At the r2SCAN+rVV10 level, orthorhombic BaThIr [Cmcm, no. 63] shows a net magnetic moment of 0.00 μB per formula unit. According to HSE06+D3, trigonal Ta2CS2 [P3m1, no. 156] has a net magnetic moment of 0.00 μB per formula unit. According to r2SCAN, RbTiVS4 [Cm] has a net magnetic moment of 0.00 μB per formula unit. At the r2SCAN level, K2NaP [P63/mmc] shows a net magnetic moment of 0.00 μB per formula unit. At the vdW-DF-cx level, BaHgTeS [Cmc21] shows a net magnetic moment of 0.00 μB per formula unit. According to r2SCAN+rVV10, tetragonal ZrMoO4 [I41/amd, no. 141] has a net magnetic moment of 0.00 μB per formula unit. At the r2SCAN+U level, orthorhombic MnWO4 [Cmcm, no. 63] shows a net magnetic moment of 0.00 μB per formula unit. At the r2SCAN level, Li3CrS4 [P-43m] (remark: another spin order may be lower) shows a net magnetic moment of 1.00 μB per formula unit. At the r2SCAN level, orthorhombic NaMnPbO4 [Cmcm, no. 63] (remark: another spin order may be lower) shows a net magnetic moment of 1.99 μB per formula unit. At the r2SCAN level, monoclinic Zn3Sb2As4 [P21/c, no. 14] shows a net magnetic moment of 0.00 μB per formula unit. According to r2SCAN+U, orthorhombic SrCdCo2F8 [Cmmm, no. 65] has a net magnetic moment of 0.00 μB per formula unit. At the HSE06 level, trigonal AlTiAsO6 [P312, no. 149] shows a net magnetic moment of 0.00 μB per formula unit. At the r2SCAN level, monoclinic RbCo2O4 [P21/m, no. 11] (remark: the magnetic order is undecided) shows a net magnetic moment of 1.00 μB per formula unit. At the r2SCAN level, monoclinic SiC4N4H10 [P21, no. 4] shows a net magnetic moment of 0.00 μB per formula unit. At the r2SCAN level, KCu2F7 [I4/mmm] shows a net magnetic moment of 0.00 μB per formula unit. According to r2SCAN+U, orthorhombic NaMnO2 has a net magnetic moment of 0.00 μB per formula unit.